## Al2TiI2Br6 (C2/m)
r2SCAN+U+rVV10 results
energy above hull: 11 meV/atom
density: 3.72 g/cm³
formation energy with spin-orbit coupling: -1.167 eV/atom

## orthorhombic FeS$_2$, at a temperature of 600 K
r2SCAN results
lattice thermal conductivity: 27 W/(m K)
isotopically pure lattice thermal conductivity: 28 W/(m K)
lattice thermal conductivity in 100 nm grains: 20 W/(m K)
lattice thermal diffusivity: 9.1 mm²/s
isochoric heat capacity: 2.92 MJ/(m³ K)
heat capacity weighted anharmonic linewidth percent of frequency: 0.43

## Cd$_{31}$SnSe$_{24}$S$_8$ (P1, triclinic)
HSEsol results
theoretical band gap: 0.94 eV

## HfSe$_3$/In2Se3-tet vdW heterojunction
r2SCAN+rVV10 with HSE06 band edges results
remark: this method failed a lab check: barrier for holes
hole barrier from the lower sheet into the upper: 0.185 eV

## Ba$_3$Te$_2$Se (P$\bar{3}$m1, trigonal)
r2SCAN results
band gap's slope at 300 K (by thermal expansion): 0.12 meV/K
band gap's zero point shift (by thermal expansion): 8 meV
band gap's shift at 300 K (by thermal expansion): 39 meV

## C$_{14}$H$_{18}$Cl$_2$N$_2$Pt (P2$_1$/c, monoclinic)
r2SCAN+rVV10 results
hole mass (along b): 2.0 m_e

## Fm$\bar{3}$m MgS(100)/P4mm BaTiO$_3$(100) interface
r2SCAN+rVV10 with HSE06 band edges results
valence offset (film less substrate): 1.66 eV
conduction offset (film less substrate): 2.21 eV

## CuNCO (P2$_1$/m, monoclinic)
HSE06+D3 results
theoretical smallest direct gap: 4.576 eV

## In2Ga2PAs3 (R3m), at 2 GPa
PBEsol results
lowest optical phonon at the zone centre (negative if imaginary): 36.04 cm⁻¹

## YPuBr6 (C2)
HSE06 results
theoretical layer band gap: 3.51 eV

## Pd2HfSi (Cmcm)
r2SCAN results
elastic constant (C44): 69.0 GPa
elastic constant (C55): 100 GPa
elastic constant (C66): 67.7 GPa

## Ce2Ni5Zn2 (R-3m)
r2SCAN results
plasma frequency: 2.13 eV
rms Fermi velocity: 1.56 ×10⁵ m/s
resistivity times mean free path: 21.1 ×10⁻¹⁶ Ω m²
lowest plasma frequency: 1.90 eV
highest plasma frequency: 2.24 eV
resistivity times mean free path along best axis: 19.1 ×10⁻¹⁶ Ω m²